{"compound": "Li2ZnSiS4", "space_group": "I-4", "method": "PET-OMat-S (machine-learned potential)", "unit cell volume [Å³]": 316.0, "number of formula units Z": 2, "volume per atom [Å³]": 19.75}
{"compound": "lithium niobate-type ZnGeO3", "method": "rev-vdW-DF2", "unit cell volume (hexagonal axes, 30 atoms) [Å³]": 292.6}
{"compound": "Ba2CuS3", "space_group": "Immm", "method": "MACE-MPA-0 (machine-learned potential)", "unit cell volume [Å³]": 331.5, "number of atoms in the cell": 12}
{"compound": "NaLiB2F8", "space_group": "Amm2", "method": "PBEsol", "unit cell volume [Å³]": 272.4, "number of formula units Z": 2}